* rhombohedral AlNiBi2O6 (#146): r²SCAN+U root-mean-square displacement of oxygen along the c axis at 298 K 0.083 Å, √⟨u_⊥c²⟩ of O at 298 K 0.079 Å
* BaAsF (Cmcm): r²SCAN+rVV10 square root of the a-axis mean-square displacement of Ba at 298 K 0.094 Å, RMS atomic displacement (Ba, b axis, 298 K) 0.116 Å, root-mean-square displacement of barium along the c axis at 298 K 0.096 Å, square root of the a-axis mean-square displacement of As at 298 K 0.128 Å, RMS atomic displacement (As, b axis, 298 K) 0.127 Å, root-mean-square displacement of arsenic along the c axis at 298 K 0.104 Å
* monoclinic GdBa2Cl7 (#14): r²SCAN+rVV10 square root of the a-axis mean-square displacement of Cl at 298 K 0.154 Å, RMS atomic displacement (Cl, b axis, 298 K) 0.136 Å, root-mean-square displacement of chlorine along the c axis at 298 K 0.135 Å
* rhombohedral magnesium cyanamide (#166): r²SCAN root-mean-square displacement of magnesium along the c axis at 298 K 0.081 Å, √⟨u_⊥c²⟩ of Mg at 298 K 0.087 Å, root-mean-square displacement of carbon along the c axis at 298 K 0.071 Å, √⟨u_⊥c²⟩ of C at 298 K 0.083 Å, root-mean-square displacement of nitrogen along the c axis at 298 K 0.072 Å, √⟨u_⊥c²⟩ of N at 298 K 0.099 Å
* monoclinic Ni(NO3)2·2H2O (#14): r²SCAN+U+rVV10 square root of the a-axis mean-square displacement of H at 298 K 0.203 Å, RMS atomic displacement (H, b axis, 298 K) 0.192 Å, root-mean-square displacement of hydrogen along the c axis at 298 K 0.222 Å, square root of the a-axis mean-square displacement of O at 298 K 0.111 Å, RMS atomic displacement (O, b axis, 298 K) 0.137 Å, root-mean-square displacement of oxygen along the c axis at 298 K 0.119 Å
* orthorhombic V4YLa3O16 (#21): r²SCAN square root of the a-axis mean-square displacement of La at 298 K 0.064 Å, RMS atomic displacement (La, b axis, 298 K) 0.079 Å, root-mean-square displacement of lanthanum along the c axis at 298 K 0.078 Å, square root of the a-axis mean-square displacement of Y at 298 K 0.073 Å, RMS atomic displacement (Y, b axis, 298 K) 0.077 Å, root-mean-square displacement of yttrium along the c axis at 298 K 0.079 Å
* tetragonal BeZn3O4 (#121): r²SCAN root-mean-square displacement of zinc along the c axis at 298 K 0.083 Å, √⟨u_⊥c²⟩ of Zn at 298 K 0.079 Å, root-mean-square displacement of beryllium along the c axis at 298 K 0.079 Å, √⟨u_⊥c²⟩ of Be at 298 K 0.077 Å, root-mean-square displacement of oxygen along the c axis at 298 K 0.079 Å, √⟨u_⊥c²⟩ of O at 298 K 0.075 Å
* hexagonal Na3Y3B4O12 (#186): r²SCAN root-mean-square displacement of sodium along the c axis at 298 K 0.159 Å, √⟨u_⊥c²⟩ of Na at 298 K 0.104 Å, root-mean-square displacement of yttrium along the c axis at 298 K 0.072 Å, √⟨u_⊥c²⟩ of Y at 298 K 0.074 Å, root-mean-square displacement of boron along the c axis at 298 K 0.086 Å, √⟨u_⊥c²⟩ of B at 298 K 0.080 Å
* MgCd2Se2S (Cmc21): r²SCAN+rVV10 square root of the a-axis mean-square displacement of Mg at 298 K 0.127 Å, RMS atomic displacement (Mg, b axis, 298 K) 0.124 Å, root-mean-square displacement of magnesium along the c axis at 298 K 0.129 Å, square root of the a-axis mean-square displacement of Cd at 298 K 0.136 Å, RMS atomic displacement (Cd, b axis, 298 K) 0.140 Å, root-mean-square displacement of cadmium along the c axis at 298 K 0.148 Å
* orthorhombic lithium titanyl phosphate: r²SCAN square root of the a-axis mean-square displacement of P at 298 K 0.067 Å, RMS atomic displacement (P, b axis, 298 K) 0.058 Å, root-mean-square displacement of phosphorus along the c axis at 298 K 0.059 Å, square root of the a-axis mean-square displacement of O at 298 K 0.088 Å, RMS atomic displacement (O, b axis, 298 K) 0.088 Å, root-mean-square displacement of oxygen along the c axis at 298 K 0.081 Å
* triclinic Ni5Se4O12Br2 (#2): r²SCAN+U square root of the a-axis mean-square displacement of Ni at 298 K 0.076 Å, RMS atomic displacement (Ni, b axis, 298 K) 0.088 Å, root-mean-square displacement of nickel along the c axis at 298 K 0.098 Å, square root of the a-axis mean-square displacement of Se at 298 K 0.074 Å, RMS atomic displacement (Se, b axis, 298 K) 0.084 Å, root-mean-square displacement of selenium along the c axis at 298 K 0.086 Å
* orthorhombic SnMgCaO4 (#74): r²SCAN square root of the a-axis mean-square displacement of Sn at 298 K 0.072 Å, RMS atomic displacement (Sn, b axis, 298 K) 0.063 Å, root-mean-square displacement of tin along the c axis at 298 K 0.068 Å, square root of the a-axis mean-square displacement of O at 298 K 0.087 Å, RMS atomic displacement (O, b axis, 298 K) 0.082 Å, root-mean-square displacement of oxygen along the c axis at 298 K 0.085 Å
* orthorhombic KP4N7 (#62): r²SCAN square root of the a-axis mean-square displacement of K at 298 K 0.130 Å, RMS atomic displacement (K, b axis, 298 K) 0.116 Å, root-mean-square displacement of potassium along the c axis at 298 K 0.123 Å, square root of the a-axis mean-square displacement of P at 298 K 0.056 Å, RMS atomic displacement (P, b axis, 298 K) 0.055 Å, root-mean-square displacement of phosphorus along the c axis at 298 K 0.053 Å
* GaAl2CrS6 (C2/c): r²SCAN square root of the a-axis mean-square displacement of Cr at 298 K 0.079 Å, RMS atomic displacement (Cr, b axis, 298 K) 0.074 Å, root-mean-square displacement of chromium along the c axis at 298 K 0.071 Å, square root of the a-axis mean-square displacement of S at 298 K 0.097 Å, RMS atomic displacement (S, b axis, 298 K) 0.089 Å, root-mean-square displacement of sulfur along the c axis at 298 K 0.083 Å
* tetragonal Hf2Ba3O7 (#139): r²SCAN root-mean-square displacement of barium along the c axis at 298 K 0.074 Å, √⟨u_⊥c²⟩ of Ba at 298 K 0.085 Å, root-mean-square displacement of hafnium along the c axis at 298 K 0.060 Å, √⟨u_⊥c²⟩ of Hf at 298 K 0.053 Å, root-mean-square displacement of oxygen along the c axis at 298 K 0.092 Å, √⟨u_⊥c²⟩ of O at 298 K 0.098 Å
* orthorhombic PtCaSb (#62): r²SCAN square root of the a-axis mean-square displacement of Ca at 298 K 0.092 Å, RMS atomic displacement (Ca, b axis, 298 K) 0.097 Å, root-mean-square displacement of calcium along the c axis at 298 K 0.094 Å, square root of the a-axis mean-square displacement of Pt at 298 K 0.098 Å, RMS atomic displacement (Pt, b axis, 298 K) 0.088 Å, root-mean-square displacement of platinum along the c axis at 298 K 0.087 Å